Computed values

Ba2AgGe (space group P21/m) by r²SCAN => partial DOS of Ba 5d states at EF per eV and Ba atom 0.68, partial DOS of Ag 4d states at EF per eV and Ag atom 0.048, partial DOS of Ge 4s states at EF per eV and Ge atom 0.037, partial DOS of Ge 4p states at EF per eV and Ge atom 0.72
a-SiOxNy (N/(N+O) = 0.77) by r2SCAN+rVV10 (remark: a learned potential made the glass) => Cahill–Pohl κ_min at 300 K 1.5 W/m·K, Cahill minimum lattice thermal conductivity κ_min at high temperature 2.2 W/m·K, speed of sound (longitudinal) 9.39 km/s, transverse sound velocity 5.42 km/s